HSE06+SOC run on monoclinic Cd1 Cu2 Ge1 S3 Se1 (Cm), holes finished: Seebeck coefficient (1e+18 cm⁻³ doping, 900 K) = 734 uV/K, Seebeck coefficient (1e+19 cm⁻³ doping, 900 K) = 536 uV/K, Seebeck coefficient (1e+20 cm⁻³ doping, 900 K) = 340 uV/K, Seebeck coefficient (1e+21 cm⁻³ doping, 900 K) = 163 uV/K
r2SCAN+SOC run on 2H-CuFeO2 (P63/mmc) finished: MAE density = 0.72 MJ/m³
r²SCAN run on orthorhombic Cr1 Pt8 W3 (Cmmm) (remark: the magnetic order is undecided) finished: magnetic moment per atom = 0.2 μ_B/atom
AFQMC on cohesion (with the RPA's size correction) run on AgZn2AlO4 (I-42m) finished: AFQMC atomization energy per atom = 4.40 eV/atom, fraction of the cohesive energy due to electron correlation = 37 %
r²SCAN run on rhombohedral B3 H12 K1 Zn1 (R3) finished: electron effective mass in the ab plane = 1.2 m0, effective mass of electrons along the crystallographic c axis = 0.90 m0
r2SCAN shifted to the HSE06 gap run on rhombohedral Cs1 F6 Os1 (R-3m) finished: zero-frequency electronic refractive index = 1.56, optical dielectric constant = 2.42, n(589 nm) = 1.57, birefringence Δn at long wavelengths = 0.013, optical birefringence at 589 nm = 0.014, V-number = 44
r²SCAN run on La2Cu2O5 (C2/m) finished: E_hull = 26 meV per atom, cohesive energy (E_coh) = 5.70 eV/atom, density = 6.37 g/cc
r²SCAN run on Co5Al4Ge (P4/mmm) finished: E_f = -0.4 eV/atom